First-principles data

Calculations on NbV2P (space group P4_2/n, #86) with DFT (r2SCAN) yield a unit cell volume (Z = 8) of 451.2 Å³.